Calculated properties

Formula & Symmetry & Case & Theory & Electronic heat capacity coefficient [mJ/(mol K²)] \\
\hline
Fe$_3$Sn & P6$_3$/mmc & - & PBEsol+DMFT & 143.44 \\
ScNbFeSi$_2$ & C2/m & - & PBEsol+DMFT & 11.240 \\
AuNi$_2$Zn & I$\bar{4}$m2 & - & PBEsol+DMFT & 14.248 \\
Mn3CuAl4 & Pmmm & -2.4% biaxial strain in the (001) plane & PBEsol+DMFT & 96.32 \\